Calculated properties

crystal	space group	theory	result
tetragonal Ag-Cu-Sn compound AgCu₂Sn	I4̄m2, tetragonal	r2SCAN+SOC	ΔEf 0.1 eV/atom
monoclinic manganese vanadium telluride MnV₂Te₄	C2/m, monoclinic	r2SCAN + spin-orbit coupling	anisotropy constant K 1.13 MJ/m³; anisotropy field 4.8 T; κ (magnetic hardness) 2.01; theoretical limit of the magnetic energy product (BH)_max 70 kJ/m³; spin-only saturation magnetization μ₀M_s 0.59 T